DFT results

LiO (space group C2/m), element: O by r²SCAN, harmonic => upper-to-lower edge frequency ratio of the lowest phonon band gap (r2SCAN, 1 if no gap) 1, zero-point energy (r2SCAN) 66.4 meV atom⁻¹, harmonic vibrational entropy at 298 K from r2SCAN 2.00 k_B per atom, oxygen phonon band centre ω_av (r2SCAN) 302 1/cm, r²SCAN average force constant of oxygen 98 N/m; vs experiment: Li2O2 (P63/mmc): standard entropy 56 J/(mol K) (298 K)